Computed values

crystal  symmetry  method  remark  result
tetragonal Co2CrGa  P4/mmm, No. 123  r2SCAN meta-GGA  -  plasma frequency 3.62 eV; r.m.s. Fermi speed 2.97 ×10⁵ m/s; bulk resistivity × electron mean free path 12.7 ×10⁻¹⁶ Ω m²; minimum unscreened plasma frequency 3.59 eV; ħω_p (max) 3.67 eV; product of bulk resistivity and mean free path (ρ_0λ) along the optimal axis 12.5 ×10⁻¹⁶ Ω m²
titanium digermanide/silicon(111) stack  -  r2SCAN with HSE06 band edges  -  electron injection barrier 0.333 eV; hole injection barrier 0.786 eV
orthorhombic La2YMn4Sn4  Immm, No. 71  HISS  not the ground state  atomic volume 25.1 Å^3/atom
rhombohedral Na3Y3MnS8  R-3m, No. 166  r2SCAN meta-GGA  -  electron band mass 1.10 m_0